Calculated properties

LaO4N (space group Pmmn)
functional: r2SCAN meta-GGA
magnitude of the N quadrupole coupling constant: 0.304 MHz
maximum nitrogen nuclear quadrupole resonance (NQR) frequency: 0.272 MHz

Al4Cr2Hf (space group I4/mmm)
functional: r2SCAN meta-GGA
magnitude of the Cr quadrupole coupling constant: 11.0 MHz
maximum chromium nuclear quadrupole resonance (NQR) frequency: 5.49 MHz
Al-site V_zz: 0.83 ×10²¹ V/m²
quadrupole asymmetry parameter for aluminum: 0.98
magnitude of the Al quadrupole coupling constant: 2.93 MHz
maximum aluminum nuclear quadrupole resonance (NQR) frequency: 0.778 MHz